Calculated properties

formula, theory, result
In0.5625Al0.25Ga0.1875As/In0.3125Ga0.6875As0.4375Sb0.5625 on GaSb(001), HSE06+SOC, electron barrier from In₀.₅₆₂₅Al₀.₂₅Ga₀.₁₈₇₅As into In₀.₃₁₂₅Ga₀.₆₈₇₅As₀.₄₃₇₅Sb₀.₅₆₂₅ 0.090 eV; hole barrier from In₀.₅₆₂₅Al₀.₂₅Ga₀.₁₈₇₅As into In₀.₃₁₂₅Ga₀.₆₈₇₅As₀.₄₃₇₅Sb₀.₅₆₂₅ -0.391 eV; computed bandgap of In₀.₅₆₂₅Al₀.₂₅Ga₀.₁₈₇₅As 0.560 eV; computed bandgap of In₀.₃₁₂₅Ga₀.₆₈₇₅As₀.₄₃₇₅Sb₀.₅₆₂₅ 0.259 eV
"AlP₀.₈₁₂₅As₀.₁₈₇₅–Ga₀.₆₈₇₅Al₀.₃₁₂₅P heterointerface, (001) orientation, at the in-plane lattice constant of GaP", HSE06+SOC, electron barrier from AlP0.8125As0.1875 into Ga0.6875Al0.3125P 0.428 eV; hole barrier from AlP0.8125As0.1875 into Ga0.6875Al0.3125P -0.240 eV; computed bandgap of AlP0.8125As0.1875 2.029 eV; computed bandgap of Ga0.6875Al0.3125P 2.218 eV
"InP0.1875As0.8125–Ga0.0625In0.9375As heterointerface, (001) orientation, at the in-plane lattice constant of InP0.1875As0.8125", HSE06+SOC, electron barrier from InP0.1875As0.8125 into Ga0.0625In0.9375As -0.086 eV; hole barrier from InP0.1875As0.8125 into Ga0.0625In0.9375As -0.078 eV; computed bandgap of InP0.1875As0.8125 0.484 eV; computed bandgap of Ga0.0625In0.9375As 0.319 eV
"Mg₀.₉₃₇₅Hg₀.₀₆₂₅Se–MgSe₀.₆₈₇₅S₀.₃₁₂₅ heterointerface, (001) orientation, at the in-plane lattice constant of InP", HSE06+SOC, electron barrier from Mg0.9375Hg0.0625Se into MgSe0.6875S0.3125 0.265 eV; hole barrier from Mg0.9375Hg0.0625Se into MgSe0.6875S0.3125 0.259 eV; computed bandgap of Mg0.9375Hg0.0625Se 3.130 eV; computed bandgap of MgSe0.6875S0.3125 3.653 eV
In0.1875Al0.625Ga0.1875P/In0.25Al0.75P on GaAs(001), HSE06+SOC, electron barrier from In₀.₁₈₇₅Al₀.₆₂₅Ga₀.₁₈₇₅P into In₀.₂₅Al₀.₇₅P -0.036 eV; hole barrier from In₀.₁₈₇₅Al₀.₆₂₅Ga₀.₁₈₇₅P into In₀.₂₅Al₀.₇₅P 0.084 eV; computed bandgap of In₀.₁₈₇₅Al₀.₆₂₅Ga₀.₁₈₇₅P 2.001 eV; computed bandgap of In₀.₂₅Al₀.₇₅P 2.049 eV
"GaSb–AlSb0.75As0.25 heterointerface, (001) orientation, at the in-plane lattice constant of AlSb0.75As0.25", HSE06+SOC, electron barrier from GaSb into AlSb0.75As0.25 0.187 eV; hole barrier from GaSb into AlSb0.75As0.25 0.636 eV; computed bandgap of GaSb 0.650 eV; computed bandgap of AlSb0.75As0.25 1.47 eV
"β-Ga₂O₃–β-AlGa₀.₅In₀.₅O₃ heterointerface, (2̄01) orientation, at the in-plane lattice constant of β-Ga₂O₃", a dielectric-dependent hybrid+SOC, electron barrier from β-Ga2O3 into β-AlGa0.5In0.5O3 0.294 eV; computed bandgap of β-Ga₂O₃ 5.05 eV; computed bandgap of β-AlGa0.5In0.5O3 5.13 eV
"Ge₀.₄₃₇₅Si₀.₅₆₂₅–Si heterointerface, (001) orientation, at the in-plane lattice constant of Si", HSE06+SOC, electron barrier from Ge0.4375Si0.5625 into Si -0.150 eV; hole barrier from Ge0.4375Si0.5625 into Si 0.456 eV; computed bandgap of Ge0.4375Si0.5625 0.816 eV; computed bandgap of Si 1.123 eV
"GaSb₀.₅As₀.₅–Al₀.₂₅In₀.₇₅As heterointerface, (001) orientation, at the in-plane lattice constant of InP", HSE06+SOC, electron barrier from GaSb0.5As0.5 into Al0.25In0.75As -0.296 eV; hole barrier from GaSb0.5As0.5 into Al0.25In0.75As 0.434 eV; computed bandgap of GaSb0.5As0.5 0.741 eV; computed bandgap of Al0.25In0.75As 0.878 eV
"AlSb₀.₄₃₇₅As₀.₅₆₂₅–Ga₀.₉₃₇₅In₀.₀₆₂₅Sb heterointerface, (001) orientation, at the in-plane lattice constant of InP₀.₉₃₇₅Sb₀.₀₆₂₅", HSE06+SOC, electron barrier from AlSb0.4375As0.5625 into Ga0.9375In0.0625Sb 0.076 eV; hole barrier from AlSb0.4375As0.5625 into Ga0.9375In0.0625Sb -0.957 eV; computed bandgap of AlSb0.4375As0.5625 1.504 eV; computed bandgap of Ga0.9375In0.0625Sb 0.623 eV
"CdS₀.₄₃₇₅Se₀.₃₁₂₅Te₀.₂₅–Cd₀.₆₂₅Mg₀.₃₇₅Se₀.₉₃₇₅Te₀.₀₆₂₅ heterointerface, (001) orientation, at the in-plane lattice constant of ZnTe", HSE06+SOC, electron barrier from CdS₀.₄₃₇₅Se₀.₃₁₂₅Te₀.₂₅ into Cd₀.₆₂₅Mg₀.₃₇₅Se₀.₉₃₇₅Te₀.₀₆₂₅ 0.288 eV; hole barrier from CdS₀.₄₃₇₅Se₀.₃₁₂₅Te₀.₂₅ into Cd₀.₆₂₅Mg₀.₃₇₅Se₀.₉₃₇₅Te₀.₀₆₂₅ 0.331 eV; computed bandgap of CdS₀.₄₃₇₅Se₀.₃₁₂₅Te₀.₂₅ 1.351 eV; computed bandgap of Cd₀.₆₂₅Mg₀.₃₇₅Se₀.₉₃₇₅Te₀.₀₆₂₅ 1.970 eV
"GaSb₀.₇₅As₀.₂₅–AlAs heterointerface, (110) orientation, at the in-plane lattice constant of In₀.₇₇Ga₀.₂₃P", HSE06+SOC, electron barrier from GaSb0.75As0.25 into AlAs 0.0673 eV; hole barrier from GaSb0.75As0.25 into AlAs 1.36 eV; computed bandgap of GaSb0.75As0.25 0.469 eV; computed bandgap of AlAs 1.90 eV